Calculated properties

BeO4S [No. 7]
functional: HSE06
cell volume V (Z = 2): 143.0 Å³

LiAc3Bi5 [P63/mcm]
functional: r2SCAN+rVV10
cell volume (Z = 2): 583.7 Å³

MoSSe [No. 187]
functional: GFN1-xTB (tight binding)
remark: doubtful: it relaxed to a cell whose proportions differ from the given one's by over 8%
volume of the conventional unit cell (6 atoms): 113.9 Å³

CoNiZn2 [I4/mmm]
functional: MACE-MPA-0 (machine-learned potential)
conventional cell volume: 96.95 Å³
number of formula units Z: 2

rhombohedral KNbO3 [No. 160]
functional: PET-OMAD-S (machine-learned potential)
cell volume V (hexagonal axes): 193.0 Å³
number of formula units Z: 3
volume per atom: 12.87 Å³

Au3Hg4 [No. 139]
functional: PBEsol
cell volume V (14 atoms): 276.4 Å³

Ta4Ir [I4/m]
functional: r2SCAN
volume of the unit cell (10 atoms): 171.0 Å³

NiAs-type PV [No. 194]
functional: PBEsol
unit-cell volume: 52.00 Å³
number of atoms in the cell: 4
volume per atom: 13.00 Å³